Simulation summary

Al2 Eu1 Pd3 (P6/mmm, no. 191) was studied in r²SCAN, where its unscreened free-carrier plasma energy ħω_p equals 4.56 eV, its lowest bare plasma energy over all polarisations equals 2.59 eV, its lowest plasmon frequency equals 12.34 eV, its −ε1/ε2 at 633 nm equals 0.93, its total solar absorptance of an opaque surface equals 34 % and its luminous transmittance of a 10 nm thick film equals 38 %.
Within r2SCAN+rVV10 shifted to the HSE06 gap, C22H16O (P-1, no. 2) is found to have a calculated optical absorption onset relative to Eg of 0.00 eV, a photon energy at which the direct absorption coefficient reaches 10 μm⁻¹ of 2.76 eV, an α_dir(589 nm) of 0.00 per μm and an ideal solar cell efficiency for a 0.5 μm thick absorber with direct absorption only of 7.5 %.
Within r2SCAN and HSE06, C3 Eu1 Na3 O9 (Ama2, no. 40) is found to have a highest polar LO phonon frequency of 1582 cm-1.
Within r2SCAN with HSE06 band edges, a nitrogen self-interstitial in Ca(SCN)2 (calcium thiocyanate) (C2/c, no. 15) is found to have an E(2−/3−) - E_VBM of 3.86 eV and an E_CBM - E(2−/3−) of 0.74 eV.